First-principles data

BEEF-vdW gives K2TeI4 (space group I4/mmm) a cell volume V of 666.2 Å³ and a number of atoms in the cell of 14.

PET-MAD-S 1.6 (machine-learned potential) gives Ta5Ru (space group Cmmm) a cell volume V (Z = 2) of 205.8 Å³ and a volume per atom of 17.15 Å³.

r2SCAN predicts that ZrNb3C4 (space group Cmmm) has a cell volume V (Z = 2) of 186.4 Å³ and a volume per atom of 11.65 Å³.

r2SCAN gives Sc4C2As (space group Cmcm) a cell volume V of 451.1 Å³ and a number of formula units Z of 4.